SrRhO3 (Pnma); DFT-PBEsol; shear modulus 37 GPa; Young's modulus 97 GPa
BaTa2O6 (P4/mmm, #123); DD-RSH-CAM; calculated band gap 4.37 eV; vs expt.: BaTa2O6 (orthorhombic): band gap 4.1 eV
InAlSb2 (R3m, #160), holes; r²SCAN with spin–orbit coupling (remark: The undoped crystal's own electrons and holes change the coefficient by 10 μV/K or more up to 10¹⁸ per cm³ at 900 K, and the second set's often at heavier doping and lower temperature too. Those values hang on the gap, and on giving electrons and holes the same relaxation time. r2SCAN usually makes a gap too narrow. HSE06 gives these bands a gap of 0.91 eV); Seebeck coefficient at 300 K (doping 1e+18 per cm³) 317 μV/K; Seebeck coefficient at 300 K (doping 1e+19 per cm³) 158 μV/K; Seebeck coefficient at 300 K (doping 1e+20 per cm³) 79 μV/K
Zn4MnSe4S (Imm2); r²SCAN shifted to the HSE06 gap; refractive index at long wavelengths 2.42; electronic permittivity 5.85; refractive index at 589 nm 2.57; birefringence at long wavelengths 0.021; birefringence at 589 nm 0.026; onset of direct absorption at 1 per μm 2.78 eV
ZnBe3Se4 (P-43m, #215), H in an interstitial position (H_i); DD-RSH-CAM; transition level above valence band (+1/-1) 1.88 eV; transition level below conduction band (+1/-1) 2.11 eV
Ca3Ag3AsP2 (P-6, #174); MACE-MPA-0+D3(BJ) (machine-learned potential); formation energy -0.81 eV per atom
Hf2RuRh (P4/mmm, #123), 1 + 1 superlattice; DFT-r2SCAN; density of states within about 0.4 eV of the Fermi level 0.639 states/eV per atom
C2GeSi9 (P3m1, #156); DFT-r2SCAN; density 2.840 g/cm³; mean distance to the nearest neighbour 2.138 Å; lattice constant a 3.604 Å; lattice constant c 18.16 Å; mean distance from the C site to its 4 nearest neighbours 2.104 Å
ZnTa3B8 (P6/mmm, #191); DFT-HSE06; density of states within about 0.4 eV of the Fermi level 0.204 states/eV per atom
cubic Cs2AgCrCl6; r²SCAN+U+rVV10; electron density of states mass 0.87 m_e; effective density of conduction states at 300 K 2e+19 per cm³; distance to the next conduction band of its spin 0.44 eV; hole mass 0.92 m_e; hole density of states mass 5.9 m_e; effective density of valence states at 300 K 3.6e+20 per cm³
IrCoPtAl (P4mm, #99); DFT-PBEsol; magnetic moment 0.61 μB per atom
La3Ir2Cu2Ge4 (Immm, #71); DFT-r2SCAN; field gradient Vzz (Cu) 6.12 ×10²¹ V/m²; field gradient's asymmetry (Cu) 0.37; quadrupole coupling size (Cu) 32.5 MHz; highest NQR line (Cu) 16.6 MHz
FrRuF6 (R-3m, #166); DFT-r2SCAN; mean spins with what they induce (Ru) 3 μB
Ca2Pd5Zn2In (P4/mbm, #127); DFT-r2SCAN; interband ε2 (3 eV) 7.7; interband ε2 (5 eV) 5.3
glassy Se0.54Ge0.28In0.18; r²SCAN+rVV10 (remark: a learned potential made the glass); harmonic heat capacity (100 K) 0.216 J/(g K); harmonic heat capacity (150 K) 0.254 J/(g K); harmonic heat capacity (200 K) 0.272 J/(g K); harmonic heat capacity (250 K) 0.280 J/(g K); harmonic heat capacity (300 K) 0.286 J/(g K); harmonic heat capacity (400 K) 0.291 J/(g K)
MgNiF4 (Cmmm, #65); r²SCAN+U; magnetic moment 0.00 μB per atom